DFT results

NaSnAs (space group P6_3mc, no. 186) by PET-MAD-S 1.6+D3(BJ) (machine-learned potential) -> unit-cell volume 157.0 Å³, number of formula units Z 2
CdHg4ZnSe6 (space group Cm) by DFT (PBEsol) -> unit cell volume (24 atoms) 660.3 Å³
LiInSi (space group F-43m, no. 216) by PBEsol+D3 -> unit-cell volume (Z = 4) 236.7 Å³
MgAg2TeSe4 (space group Imma, no. 74) by DFT (PBEsol) -> cell volume 690.7 Å³, number of atoms in the cell 32
BiAuF6 (space group Fm-3m) by r²SCAN+rVV10 -> unit-cell volume 643.0 Å³, number of formula units Z 4
Mg2Hg2SeTe3 (space group Pm, no. 6) by PET-OMAD-S (machine-learned potential) -> unit-cell volume 258.8 Å³, number of formula units Z 1
YAuS2 (space group C2/m, no. 12) by SevenNet-0 (machine-learned potential) -> unit cell volume (8 atoms) 218.0 Å³, volume per atom 27.25 Å³
Li2NiMnO4 (space group C2/m, no. 12) by r²SCAN+U -> volume of the conventional unit cell (16 atoms) 137.8 Å³